{"compound": "Li2PO2N", "space_group": "Cmc21", "system": "holes", "method": "HSE06+SOC", "remark": "The holes are so heavy that they may hop rather than move in bands, which the calculation assumes", "Seebeck coefficient at room temperature and a carrier concentration of 1e+18 cm⁻³ [μV K⁻¹]": 831, "Seebeck coefficient at room temperature and a carrier concentration of 1e+19 cm⁻³ [μV K⁻¹]": 632, "Seebeck coefficient at room temperature and a carrier concentration of 1e+20 cm⁻³ [μV K⁻¹]": 435, "Seebeck coefficient at room temperature and a carrier concentration of 1e+21 cm⁻³ [μV K⁻¹]": 243}